Computed values

PET-OMAD-S (machine-learned potential) run on fcc lanthanum (space group No. 225) finished: unit cell volume = 135.0 Å³, number of atoms in the cell = 4
r2SCAN meta-GGA run on AgBiS (space group Pnma) finished: unit-cell volume = 341.3 Å³, number of formula units Z = 4
r2SCAN meta-GGA run on Zn3Hg3SeS3Te2 (space group No. 8) finished: conventional cell volume (24 atoms) = 628.0 Å³
r²SCAN+rVV10 run on Pb3CaS4 (space group No. 65) finished: volume of the conventional unit cell (16 atoms) = 407.8 Å³